DFT results

Gd on AlSb(001)
functional: r²SCAN with HSE06 band edges
remark: this method failed a lab check: a barrier's change between two contacts on one III–V crystal; this method failed a lab check: a barrier's change between two nitrides or other such compounds on Si or Ge; 4f levels left out
Ec − EF at the interface: 0.46 eV
EF − Ev at the interface: 1.11 eV

Fe-Co-Al compound FeCoAl (P3m1)
functional: DFT-r2SCAN
calculated density: 6.75 g/cc
decomposition energy ΔEd (compound minus competing phases): 81 meV per atom
atomization energy per atom: 4.62 eV/atom
density of states at the Fermi level: 0.58 per eV per atom

Rb2Tl2HgMn5Te8 (P2_12_12)
functional: r²SCAN+rVV10
bulk modulus B0: 25 GPa

Mg-Ag-Zn-Ga compound MgAg2ZnGa (P3m1)
functional: DFT-r2SCAN
C_abs/V of a small sphere in water (400–700 nm): 11 μm²/μm³
C_abs/V of a small sphere in water (700–1350 nm): 7.0 μm²/μm³